With DFT (r2SCAN), we obtain for La1 O24 Y15 [C2, no. 5] a barrier height for polarisation switching, upper bound of 161 meV/atom, an upper limit on the depth of the polar energy well of 161 meV/atom, an upper bound on the ideal switching field of 63.3 MV/cm and an energy of the nonpolar reference structure relative to the polar phase of 161 meV/atom.